| Compound | Space group | Case | Theory | Result | lab value |
|---|---|---|---|---|---|
| LiVCl2F4 | I4/mmm, No. 139 | - | r2SCAN+rVV10 | formation energy -2.51 eV/atom | - |
| BaCuRuF7 | Cc, No. 9 | - | r2SCAN shifted to the HSE06 gap | calculated onset above band gap 0.01 eV; onset of direct absorption at 10 per μm 2.73 eV; direct absorption at 589 nm 0.00 per μm; efficiency of an ideal solar cell 0.5 μm thick by direct absorption 9.0 % | - |
| magnesium aluminum oxide (MgAl2O4) | P3m1, No. 156 | - | r²SCAN | refractive indices for light polarised (across c) 1.708; refractive indices for light polarised (along c) 1.706 | MgAl2O4 (spinel, Fd-3m): refractive index = 1.719 (ceramic, at 546 nm), refractive index = 1.71 (at 589 nm, natural gem) |
| YScIn2N4 | Pmm2 | - | evGW0@r2SCAN | calculated smallest direct gap 2.447 eV | - |
| CuBe2Cl6 | C2/c, No. 15 | - | r2SCAN+U+rVV10 | field gradient Vzz (Cu) -12.4 ×10²¹ V/m²; field gradient's asymmetry (Cu) 0.08; quadrupole coupling size (Cu) 65.7 MHz; highest NQR line (Cu) 32.9 MHz; field gradient Vzz (Be) 0.064 ×10²¹ V/m²; field gradient's asymmetry (Be) 0.97 | - |
| Ba2NbSbO6 | Pmmn, No. 59 | - | r²SCAN | field gradient Vzz (Ba) 9.16 ×10²¹ V/m²; field gradient's asymmetry (Ba) 0.90; quadrupole coupling size (Ba) 52.3 MHz; highest NQR line (Ba) 29.4 MHz; field gradient Vzz (Nb) -6.15 ×10²¹ V/m²; field gradient's asymmetry (Nb) 0.82 | - |
| Rb5Ti8O18 | Pm, No. 6 | - | r²SCAN | shear modulus 36 GPa; Young's modulus 95 GPa | - |
| Er3Ni6Ga2 | Im-3m | - | r²SCAN | plasma frequency 2.20 eV; rms Fermi velocity 2.21 ×10⁵ m/s; resistivity times mean free path 25.8 ×10⁻¹⁶ Ω m² | - |
| Ba2BiSbO6 | R-3, No. 148 | -2% (0001) biaxial strain | DD-RSH-CAM | calculated smallest direct gap 4.903 eV | - |
| Ti4Ta4SiGe3 | Amm2, No. 38 | - | DFT-LDA | density of states within about 0.4 eV of the Fermi level 0.627 states/eV per atom | - |
| MoSeTe | P63mc, No. 186 | nanosheet, N = 2 layers | r2SCAN+D3(BJ) | cleavage energy 0.51 J/m2 | - |
| Ba3LaO4 | C2/m | - | r²SCAN | elastic constant (C44) 41.8 GPa; elastic constant (C55) 42.2 GPa; elastic constant (C66) 46.0 GPa; elastic constant (C15) -2.1 GPa; elastic constant (C25) -5.6 GPa; elastic constant (C35) 1.0 GPa | - |